* Sr2CaMoN4 [Pmn21]: r2SCAN EFG Vzz (Sr) -4.69 ×10²¹ V/m², (Vxx − Vyy)/Vzz at the Sr site 0.16, Sr quadrupolar coupling constant CQ (absolute value) 34.6 MHz, highest pure quadrupole resonance frequency of strontium 5.75 MHz, EFG Vzz (Ca) 1.66 ×10²¹ V/m², (Vxx − Vyy)/Vzz at the Ca site 0.23
* monoclinic Pd8Ga2As [No. 12]: r2SCAN EFG Vzz (Ga) 2.86 ×10²¹ V/m², (Vxx − Vyy)/Vzz at the Ga site 0.11, Ga quadrupolar coupling constant CQ (absolute value) 11.8 MHz, highest pure quadrupole resonance frequency of gallium 5.92 MHz, EFG Vzz (As) -2.94 ×10²¹ V/m², (Vxx − Vyy)/Vzz at the As site 0.72
* orthorhombic VFe2Pt6 [No. 69]: r2SCAN EFG Vzz (V) -1.58 ×10²¹ V/m², (Vxx − Vyy)/Vzz at the V site 0.07, V quadrupolar coupling constant CQ (absolute value) 1.99 MHz, highest pure quadrupole resonance frequency of vanadium 0.426 MHz, EFG Vzz (Fe) 0.71 ×10²¹ V/m², (Vxx − Vyy)/Vzz at the Fe site 0.40
* tetragonal Ni3AuAl2 [No. 123]: r2SCAN EFG Vzz (Al) 0.34 ×10²¹ V/m², (Vxx − Vyy)/Vzz at the Al site 0.00, Al quadrupolar coupling constant CQ (absolute value) 1.20 MHz, highest pure quadrupole resonance frequency of aluminum 0.359 MHz
* LiAg2PO4 [I-4]: r2SCAN EFG Vzz (Li) -0.048 ×10²¹ V/m², (Vxx − Vyy)/Vzz at the Li site 0.00, Li quadrupolar coupling constant CQ (absolute value) 0.046 MHz, highest pure quadrupole resonance frequency of lithium 0.023 MHz, EFG Vzz (P) 0.01 ×10²¹ V/m², (Vxx − Vyy)/Vzz at the P site 0.00
* M-type lutetium orthotantalate [No. 15]: r2SCAN EFG Vzz (Lu) -7.23 ×10²¹ V/m², (Vxx − Vyy)/Vzz at the Lu site 0.84, Lu quadrupolar coupling constant CQ (absolute value) 610 MHz, highest pure quadrupole resonance frequency of lutetium 121 MHz, EFG Vzz (Ta) -26.7 ×10²¹ V/m², (Vxx − Vyy)/Vzz at the Ta site 0.26
* cubic Ba3SnS4 [No. 221]: r²SCAN+rVV10 EFG Vzz (Ba) -0.78 ×10²¹ V/m², (Vxx − Vyy)/Vzz at the Ba site 0.00, Ba quadrupolar coupling constant CQ (absolute value) 4.48 MHz, highest pure quadrupole resonance frequency of barium 2.24 MHz, EFG Vzz (Sn) 0.00 ×10²¹ V/m²
* tetragonal NiRh4Pd [No. 123]: r2SCAN EFG Vzz (Ni) -3.30 ×10²¹ V/m², (Vxx − Vyy)/Vzz at the Ni site 0.00, Ni quadrupolar coupling constant CQ (absolute value) 12.9 MHz, highest pure quadrupole resonance frequency of nickel 6.47 MHz, EFG Vzz (Pd) 2.08 ×10²¹ V/m², (Vxx − Vyy)/Vzz at the Pd site 0.00
* monoclinic Co4BP3 [No. 6]: r2SCAN EFG Vzz (B) -0.92 ×10²¹ V/m², (Vxx − Vyy)/Vzz at the B site 0.67, B quadrupolar coupling constant CQ (absolute value) 0.907 MHz, highest pure quadrupole resonance frequency of boron 0.486 MHz
* monoclinic CaYCuSe3 [No. 11]: r2SCAN EFG Vzz (Ca) -1.09 ×10²¹ V/m², (Vxx − Vyy)/Vzz at the Ca site 0.99, Ca quadrupolar coupling constant CQ (absolute value) 1.07 MHz, highest pure quadrupole resonance frequency of calcium 0.206 MHz, EFG Vzz (Y) -0.82 ×10²¹ V/m², (Vxx − Vyy)/Vzz at the Y site 0.15
* orthorhombic titanous fluoride [No. 65]: r²SCAN+U EFG Vzz (Ti) 9.80 ×10²¹ V/m², (Vxx − Vyy)/Vzz at the Ti site 0.04, Ti quadrupolar coupling constant CQ (absolute value) 58.5 MHz, highest pure quadrupole resonance frequency of titanium 12.5 MHz
* Ba2Mg3AlSn4 [P-4m2]: r2SCAN EFG Vzz (Ba) 1.84 ×10²¹ V/m², (Vxx − Vyy)/Vzz at the Ba site 0.72, Ba quadrupolar coupling constant CQ (absolute value) 10.5 MHz, highest pure quadrupole resonance frequency of barium 5.68 MHz, EFG Vzz (Al) -0.70 ×10²¹ V/m², (Vxx − Vyy)/Vzz at the Al site 0.00